{"compound": "tetragonal Ag₃Cu₇", "space_group": "P4/mmm, no. 123", "method": "r²SCAN", "unit-cell volume [Å³]": 132.1, "number of formula units Z": 1}
{"compound": "tetragonal K₂InBr₄Cl", "space_group": "I4mm, no. 107", "method": "r²SCAN", "unit-cell volume [Å³]": 574.0, "number of formula units Z": 2, "volume per atom [Å³]": 35.87}
{"compound": "orthorhombic Ba₂LaCuSe₄", "space_group": "Cmc2₁, no. 36", "method": "r2SCAN+rVV10", "unit-cell volume [Å³]": 957.4, "number of formula units Z": 4}
{"compound": "β-Sn", "method": "PBEsol", "unit-cell volume (4 atoms) [Å³]": 107.6, "volume per atom [Å³]": 26.91}